Crystal & Symmetry & Functional & Remark & Result \\
\hline
L10 PdCd & - & DFT-PBEsol & - & volume of the conventional unit cell 33.11 Å³; number of atoms in the cell 2; volume per atom 16.56 Å³ \\
Mn₄N₃ & P4/mmm & DFT-r2SCAN & - & volume of the conventional unit cell (Z = 11) 783.9 Å³ \\
MoRu₂Ni₂ & Fmm2 & SOGGA11 & - & volume of the conventional unit cell (20 atoms) 265.1 Å³ \\
K₂MgGeSe₄ & I-42m & MACE-MPA-0 (machine-learned potential) & - & volume of the conventional unit cell 453.5 Å³; number of formula units Z 2 \\
BaPr4Pt5 & Cmcm & r2SCAN+rVV10 & - & volume of the conventional unit cell (Z = 4) 1005 Å³ \\
LiAlGeO₄ & I-4 & WC & - & volume of the conventional unit cell 172.7 Å³; number of atoms in the cell 14; volume per atom 12.33 Å³ \\
La₅Zn₂Te & I4/mcm & DFT-r2SCAN & - & volume of the conventional unit cell (Z = 4) 984.0 Å³ \\
Pd₂CuSn₂ & C2/m & DFT-r2SCAN & - & volume of the conventional unit cell 184.2 Å³; number of formula units Z 2 \\
GaAlSb2 & Cm & DFT-PBEsol & - & volume of the conventional unit cell 463.0 Å³; number of formula units Z 4 \\
ScPt2In & Fm-3m & SevenNet-0 (machine-learned potential) & - & volume of the conventional unit cell 287.7 Å³; number of atoms in the cell 16; volume per atom 17.98 Å³ \\
MgZnO₂ & Cmmm & PET-MAD-S 1.6 (machine-learned potential) & - & volume of the conventional unit cell (16 atoms) 197.1 Å³ \\
CsMgBr₃ & P6₃/mmc & PET-OMAD-S (machine-learned potential) & - & volume of the conventional unit cell (10 atoms) 319.2 Å³ \\
Ni2RhAl & P4/mmm & DFT-HSE06 & doubtful: it relaxed to a cell whose proportions differ from the given one's by over 8% & volume of the conventional unit cell 49.38 Å³; number of atoms in the cell 4; volume per atom 12.35 Å³ \\
La₆Bi₃Te₂Se & C2/m & r2SCAN+rVV10 & - & volume of the conventional unit cell (24 atoms) 818.2 Å³ \\
Sr5SSe4 & I4/mmm & DFT-r2SCAN & - & volume of the conventional unit cell (20 atoms) 605.5 Å³ \\
TiNi₂Ga₂ & P-3m1 & DFT-r2SCAN & - & volume of the conventional unit cell 69.70 Å³; number of atoms in the cell 5 \\